Computed values

According to r2SCAN+SOC, hole-type charge carriers in α-As₂BaZn₂ (remark: The undoped crystal's own electrons and holes change the coefficient by 10 μV/K or more up to 10¹⁸ per cm³ at 600 K and up to 10¹⁹ at 900 K, and the second set's often at heavier doping and lower temperature too. Those values, of which some even have their sign reversed, hang on the gap, and on giving electrons and holes the same relaxation time. r2SCAN usually makes a gap too narrow. HSE06 gives these bands a gap of 0.72 eV) has a Seebeck coefficient (1e+18 cm⁻³ doping, 300 K) of 370 μV K⁻¹, a Seebeck coefficient (1e+19 cm⁻³ doping, 300 K) of 192 μV K⁻¹, a Seebeck coefficient (1e+20 cm⁻³ doping, 300 K) of 88 μV K⁻¹ and a Seebeck coefficient (1e+21 cm⁻³ doping, 300 K) of 26 μV K⁻¹.
At the r2SCAN meta-GGA level, YWFe11 (space group Imm2) shows a magnetic moment per atom of 1.99 Bohr magnetons per atom.
At the r2SCAN+rVV10 level, AlGaInSb₃ (space group No. 44) shows a formation enthalpy of -0.20 eV atom⁻¹.
At the r2SCAN+rVV10 level, C12H15ClO3 (space group P21) shows an E above hull of 169 meV/atom, a cohesive energy of 4.71 eV atom⁻¹ and a mass density of 1.55 g/cc.
At the r2SCAN meta-GGA level, InLa₃O₆ (space group No. 36) shows a mass density of 6.33 g/cc, a decomposition energy (negative if stable) of 29 meV/atom and a cohesive energy of 6.33 eV atom⁻¹.
At the r2SCAN meta-GGA level, AgCoLa₂N (space group No. 123) shows an absolute value of the nuclear quadrupole coupling constant of cobalt of 73.0 MHz, a frequency of the uppermost Co NQR line of 15.6 MHz, a main component Vzz of the EFG tensor at Ag of 2.04 ×10²¹ V/m², an asymmetry parameter η of the Ag EFG tensor of 0.10, a main component Vzz of the EFG tensor at N of 0.07 ×10²¹ V/m² and an asymmetry parameter η of the N EFG tensor of 0.26.
At the r2SCAN meta-GGA level, Mg3Ru2Ga3 (space group P-62m) shows an absolute value of the nuclear quadrupole coupling constant of ruthenium of 39.8 MHz, a frequency of the uppermost Ru NQR line of 12.0 MHz, a main component Vzz of the EFG tensor at Ga of -9.55 ×10²¹ V/m², an asymmetry parameter η of the Ga EFG tensor of 0.86, an absolute value of the nuclear quadrupole coupling constant of gallium of 39.5 MHz and a frequency of the uppermost Ga NQR line of 22.1 MHz.
According to DFT (PBEsol), Ni₂Pd₃(001) (space group No. 15) (d_slab = 8.6 Å) has a work function of 5.23 eV.